Calculated properties

intermetallic RuCo5Cu2 (Immm, no. 71) (under +3% shear between [001] and [100]) was studied in PBEsol+DMFT, where its Sommerfeld coefficient equals 133.20 mJ/(mol K²).